{"compound": "Ru3Co3Y2B4", "space_group": "P2/m", "method": "r²SCAN", "volume of the unit cell [Å³]": 144.1, "number of formula units Z": 1, "volume per atom [Å³]": 12.01}
{"compound": "Pd2ZrMg", "space_group": "I4mm", "method": "MACE-MPA-0 (machine-learned potential)", "cell volume V (Z = 8) [Å³]": 568.9, "volume per atom [Å³]": 17.78}